{"compound": "AlCu", "space_group": "Cm", "method": "BEEF-vdW", "cell volume V (Z = 6) [Å³]": 164.8}
{"compound": "Co3Al2", "space_group": "R-3m", "method": "MACE-MPA-0 (machine-learned potential)", "cell volume V (hexagonal axes) [Å³]": 381.4, "number of formula units Z": 6, "volume per atom [Å³]": 12.71}